Crystal & Symmetry & System & Functional & Static dielectric constant ε0 & experiment \\
\hline
rhombohedral perovskite AlBiO3 & - & - & r2SCANh & 44.2 & static permittivity 94.2 (rhombohedral, ceramic, 298 K) \\
tetragonal ZnGa2S4 (zinc gallium sulfide) & No. 111 & - & r²SCAN & 8.9 & - \\
trigonal BaTaBiO6 (barium tantalum bismuth oxide) & No. 149 & - & r²SCAN & 15.2 & - \\
tetragonal KP3 (potassium phosphide) & No. 140 & lattice fixed to that of RbP3 & r2SCAN+D3(BJ)-ATM & 8.6 & - \\